First-principles data

* tetragonal USbTe (space group #139): PET-OMat-S (machine-learned potential) unit cell volume 338.0 Å³, number of formula units Z 4